Ba3Dy2Cd2As2O5 in P42/mnm, temperature: 300; Boltzmann equation in PET-OMat, on a structure that the potential relaxed and DFT didn't; average phonon linewidth-to-frequency ratio at 300 K from the Boltzmann transport equation with a machine-learned interatomic potential 9.50 %